Computed values

1. CaLuNi3Si5 (Ima2): GGA-PBE total spin moment 0.00 μB per formula unit
2. YH2BO4 (Fdd2): HSE06 total spin moment 0.00 μB per formula unit
3. IrMnSrAs2 (F222): GGA-PBEsol total spin moment 0.00 μB per formula unit
4. CuBa2O3 (Immm): r²SCAN total spin moment 0.00 μB per formula unit